Compound; Space group; System; Theory; Remark; Result
ordered In0.75Ga0.25N; Cm, no. 8; -; r²SCAN, harmonic; -; "S_vib(298 K, r2SCAN) 42.0 J/(mol K); r2SCAN frequency of the highest-lying Γ phonon before the LO-TO correction 618 cm⁻¹; wavenumber of the largest imaginary mode at the r²SCAN level (written as negative, 0 if absent) 0 cm⁻¹; lowest zone-center optical phonon frequency from r2SCAN (imaginary modes shown as negative) 90 cm⁻¹; r2SCAN phonon frequency averaged over all modes 351 cm⁻¹; zero-point energy (ZPE) calculated with r2SCAN 65.2 meV atom⁻¹"
C3 Ta2 Ti2; C2/m, no. 12; -; PBEsol+DMFT; -; γ_el 4.480 mJ/(mol K²)
Co1 Ge1 Si1 Ti1; Pmn21, no. 31; (100) surface plane, thickness t = 7.6 Å; PBEsol+DMFT; -; γ_el 9.340 mJ/(mol K²)
Ga6 Mn1 Tb2; Fm-3m, no. 225; -; r2SCAN; -; "ΔE_hull 0.0 meV atom⁻¹; Fermi-level density of states 0.24 per eV per atom; bare electronic specific heat coefficient γ 5.13 mJ/(mol K²); D_calc 7.92 g/cm3; total magnetization excluding 4f moments 2.58 μB per formula unit"
Co3 Ge1 Se5; P2/m, no. 10; -; r2SCAN; -; "ΔE_hull 26 meV atom⁻¹; E_coh 3.72 eV atom⁻¹; Fermi-level density of states 0.26 per eV per atom; bare electronic specific heat coefficient γ 5.40 mJ/(mol K²); D_calc 7.13 g/cm3"
Cr2 Mo1 V3; P4/mmm, no. 123; -; r2SCAN; -; "ΔE_hull 44 meV atom⁻¹; E_coh 4.45 eV atom⁻¹; Fermi-level density of states 0.84 per eV per atom; bare electronic specific heat coefficient γ 11.94 mJ/(mol K²); D_calc 7.35 g/cm3"
TcOCl2; Immm; -; r²SCAN+rVV10; -; "ΔE_hull 76 meV atom⁻¹; E_coh 4.25 eV atom⁻¹; Fermi-level density of states 0.41 per eV per atom; bare electronic specific heat coefficient γ 3.92 mJ/(mol K²); D_calc 4.13 g/cm3"
Cr1 Ge1 O4; I41md, no. 109; -; r²SCAN, quasi-harmonic to first order, at constant pressure, with the electrons' part, if any; -; heat capacity at constant pressure at 300 K (r2SCAN) 106.2 J/(mol K)
N3 Sc2 Zr1; Immm, no. 71; -; r²SCAN, harmonic; -; "ratio of the frequencies just above and just below the lowest phonon gap in r2SCAN (1 for a gapless spectrum) 1.09; zero-point energy (ZPE) calculated with r2SCAN 69.1 meV atom⁻¹; S_vib(298 K, r2SCAN) 94.2 J/(mol K)"
Ge15S85 glass (at.%); -; -; r²SCAN+rVV10; a learned potential made the glass; "vibrational entropy S_vib at 300 K 3.80 k_B per atom; zero-point energy 43.3 meV atom⁻¹"
La1 Y3; Pm-3m, no. 221; -; PBEsol; -; "orientation-averaged linear thermal expansion coefficient α_L(300 K) 9.128 10⁻⁶/K; overall Grueneisen parameter (T = 300 K) 0.796; heat capacity at 300 K under constant pressure 103.00 J/(mol K); entropy at 298.15 K 190.28 J/(mol K)"
Fe4 La1 Si4; I4/m, no. 87; -; r2SCAN; -; "ΔE_hull 63 meV atom⁻¹; E_coh 4.93 eV atom⁻¹; Fermi-level density of states 0.66 per eV per atom; bare electronic specific heat coefficient γ 14.13 mJ/(mol K²); D_calc 5.84 g/cm3"
Pd3 V1; Pmmn, no. 59; -; r2SCAN; -; "ΔE_hull 0.0 meV atom⁻¹; E_coh 4.52 eV atom⁻¹; Fermi-level density of states 0.68 per eV per atom; bare electronic specific heat coefficient γ 6.44 mJ/(mol K²); D_calc 10.59 g/cm3"
Au3 Ni2 Zn4; C2/m, no. 12; -; r2SCAN; -; "ΔE_hull 43 meV atom⁻¹; E_coh 3.01 eV atom⁻¹; Fermi-level density of states 0.32 per eV per atom; bare electronic specific heat coefficient γ 6.75 mJ/(mol K²); D_calc 12.65 g/cm3; formation energy with SOC -0.195 eV atom⁻¹"
TaNb2Se2S4; P3m1; -; r²SCAN+rVV10; -; "ΔE_hull 41 meV atom⁻¹; E_coh 5.51 eV atom⁻¹; Fermi-level density of states 0.45 per eV per atom; bare electronic specific heat coefficient γ 9.54 mJ/(mol K²); D_calc 5.68 g/cm3; formation energy with SOC -1.113 eV atom⁻¹"
BaSnTeO6; P-31c; -; r2SCAN; -; "entropy of lattice vibrations at 50 K 19.8 J/(mol K); entropy of lattice vibrations at 100 K 56.7 J/(mol K); entropy of lattice vibrations at 200 K 126.9 J/(mol K); entropy of lattice vibrations at 298 K 188.1 J/(mol K); entropy of lattice vibrations at 600 K 321.3 J/(mol K); entropy of lattice vibrations at 1000 K 430.2 J/(mol K)"
Li1 Se2 Zr1; P-3m1, no. 164; -; r2SCAN; -; "constant-volume heat capacity (Cv, 50 K) 27.6 J/(mol K); constant-volume heat capacity (Cv, 100 K) 62.4 J/(mol K); constant-volume heat capacity (Cv, 200 K) 87.2 J/(mol K); constant-volume heat capacity (Cv, 298 K) 93.6 J/(mol K); constant-volume heat capacity (Cv, 600 K) 98.4 J/(mol K); constant-volume heat capacity (Cv, 1000 K) 99.2 J/(mol K)"
Cu2 Se3 Si1; Cmc21, no. 36; -; r2SCAN; -; "entropy of lattice vibrations at 50 K 27.0 J/(mol K); entropy of lattice vibrations at 100 K 76.8 J/(mol K); entropy of lattice vibrations at 200 K 154.2 J/(mol K); entropy of lattice vibrations at 298 K 207.6 J/(mol K); entropy of lattice vibrations at 600 K 307.8 J/(mol K); entropy of lattice vibrations at 1000 K 383.4 J/(mol K)"
La6 S2 Sb1 Se3; C2/m, no. 12; -; r²SCAN+rVV10; -; "ΔE_hull 31 meV atom⁻¹; E_coh 5.72 eV atom⁻¹; Fermi-level density of states 0.53 per eV per atom; bare electronic specific heat coefficient γ 15.1 mJ/(mol K²); D_calc 6.15 g/cm3; formation energy with SOC -2.187 eV atom⁻¹"
La5Ge2Bi2; Cmce; -; r²SCAN+rVV10; -; "ΔE_hull 31 meV atom⁻¹; E_coh 4.88 eV atom⁻¹; Fermi-level density of states 0.73 per eV per atom; bare electronic specific heat coefficient γ 15.39 mJ/(mol K²); D_calc 7.23 g/cm3; formation energy with SOC -1.060 eV atom⁻¹"
Ag1 Al1 Cu2; P-6m2, no. 187; -; PBEsol; -; "lowest ω_opt(Γ) (< 0 if imaginary) 73.56 cm⁻¹; orientation-averaged linear thermal expansion coefficient α_L(300 K) 16.41 10⁻⁶/K; basal-plane linear expansion coefficient α_⊥ at 300 K 16.99 10⁻⁶/K; linear expansion coefficient α_∥c at 300 K 15.23 10⁻⁶/K; overall Grueneisen parameter (T = 300 K) 2.264; heat capacity at 300 K under constant pressure 97.28 J/(mol K)"
rubidium manganate (Rb2MnO4); Pnma, no. 62; -; r²SCAN+U; -; "constant-volume heat capacity (Cv, 50 K) 58.8 J/(mol K); constant-volume heat capacity (Cv, 100 K) 93.1 J/(mol K); constant-volume heat capacity (Cv, 200 K) 123.9 J/(mol K); constant-volume heat capacity (Cv, 298 K) 140.0 J/(mol K); constant-volume heat capacity (Cv, 600 K) 161.7 J/(mol K); constant-volume heat capacity (Cv, 1000 K) 169.4 J/(mol K)"
Br8 Mn1 Na1 Pb2; P2/m, no. 10; -; r²SCAN+U+rVV10; -; "ΔE_hull 76 meV atom⁻¹; Fermi-level density of states 0.30 per eV per atom; bare electronic specific heat coefficient γ 8.6 mJ/(mol K²); D_calc 4.96 g/cm3; formation energy with SOC -1.021 eV atom⁻¹"
Al1 Sb2 Ti5; I4/mcm, no. 140; -; r2SCAN; -; "ΔE_hull 0.0 meV atom⁻¹; E_coh 4.58 eV atom⁻¹; Fermi-level density of states 0.69 per eV per atom; bare electronic specific heat coefficient γ 12.96 mJ/(mol K²); D_calc 5.95 g/cm3; formation energy with SOC -0.567 eV atom⁻¹"
CsLaCdTe3; Cmcm; -; r²SCAN+rVV10; -; "constant-volume heat capacity (Cv, 50 K) 91.2 J/(mol K); constant-volume heat capacity (Cv, 100 K) 129.0 J/(mol K); constant-volume heat capacity (Cv, 200 K) 144.0 J/(mol K); constant-volume heat capacity (Cv, 298 K) 147.0 J/(mol K); constant-volume heat capacity (Cv, 600 K) 148.8 J/(mol K); constant-volume heat capacity (Cv, 1000 K) 149.4 J/(mol K)"
Pu1 Se4 Sn1 Tl2; P2/m, no. 10; -; r²SCAN+rVV10; -; "ΔE_hull 28 meV atom⁻¹; E_coh 3.74 eV atom⁻¹; Fermi-level density of states 0.40 per eV per atom; bare electronic specific heat coefficient γ 7.52 mJ/(mol K²); D_calc 7.78 g/cm3; formation energy with SOC -0.874 eV atom⁻¹"
amorphous Hf63Ti27Ta10 oxide; -; -; r²SCAN+rVV10; a learned potential made the glass; "vibrational entropy S_vib at 300 K 2.32 k_B per atom; zero-point energy 70.4 meV atom⁻¹"
BaPdPtGa5; Imm2; -; r2SCAN; -; "ΔE_hull 26 meV atom⁻¹; E_coh 3.88 eV atom⁻¹; Fermi-level density of states 0.28 per eV per atom; bare electronic specific heat coefficient γ 5.36 mJ/(mol K²); D_calc 8.25 g/cm3; formation energy with SOC -0.623 eV atom⁻¹"
C1 Cr3 Ga1; Cmcm, no. 63; -; r2SCAN; -; "ΔE_hull 50 meV atom⁻¹; E_coh 4.22 eV atom⁻¹; Fermi-level density of states 0.57 per eV per atom; bare electronic specific heat coefficient γ 6.70 mJ/(mol K²); D_calc 6.66 g/cm3"
Co1 Cu6 F12; P-1, no. 2; -; r²SCAN+U; -; "ΔE_hull 63 meV atom⁻¹; Fermi-level density of states 0.33 per eV per atom; bare electronic specific heat coefficient γ 14.6 mJ/(mol K²); D_calc 5.01 g/cm3"
Bi2 Ti3; R-3m, no. 166; -; r2SCAN; -; "ΔE_hull 20 meV atom⁻¹; E_coh 3.96 eV atom⁻¹; Fermi-level density of states 0.52 per eV per atom; bare electronic specific heat coefficient γ 6.15 mJ/(mol K²); D_calc 8.65 g/cm3; formation energy with SOC -0.199 eV atom⁻¹"
Mg5RhAu6; Immm; -; r2SCAN; -; "ΔE_hull 32 meV atom⁻¹; E_coh 3.38 eV atom⁻¹; Fermi-level density of states 0.33 per eV per atom; bare electronic specific heat coefficient γ 9.4 mJ/(mol K²); D_calc 11.46 g/cm3; formation energy with SOC -0.516 eV atom⁻¹"